Calculated properties

Crystal & Symmetry & Theory & Result \\
\hline
Sb$_2$Al$_3$As$_5$ & R3m & LDA & cell volume V (hexagonal axes) 765.0 Å³; number of formula units Z 3 \\
AlInTe$_2$ & C2/c & r2SCAN+rVV10 & volume of the unit cell 2118 Å³; number of formula units Z 16; volume per atom 33.10 Å³ \\
Li2Al2SeS3 & Pc & r²SCAN & unit cell volume (16 atoms) 331.4 Å³; volume per atom 20.71 Å³ \\
cubic BiLi$_3$ & - & r²SCAN & conventional cell volume (Z = 4) 298.4 Å³ \\